Computed values

Ag2AlAsSe4 [No. 82] by DFT-r2SCAN (remark: signs depend on the cell's orientation) → NLO coefficient d14 51.3 pm/V, NLO coefficient d31 20.9 pm/V
LaSeF [P-6m2] by DFT-r2SCAN (remark: signs depend on the cell's orientation) → NLO coefficient d22 29.7 pm/V
Ba2SnOF6 [No. 9] by DFT-r2SCAN (remark: signs depend on the cell's orientation) → NLO coefficient d12 0.38 pm/V, NLO coefficient d13 -0.21 pm/V, NLO coefficient d32 -0.19 pm/V, NLO coefficient d11 0.12 pm/V, NLO coefficient d31 0.10 pm/V, NLO coefficient d33 -0.03 pm/V
Li6O(PO4)Br [F-43m] by DFT-r2SCAN (remark: signs depend on the cell's orientation) → NLO coefficient d14 -0.14 pm/V